Computed values

LiB [P63/mmc] by r²SCAN, harmonic, at constant volume → harmonic heat capacity CV at 298 K (r2SCAN) 34.8 J/(mol K)